1. LaBi₃Te₆ (space group P2₁/m, #11): strained cells' levels (r²SCAN, without spin-orbit coupling) CBM deformation potential E_def 1.1 eV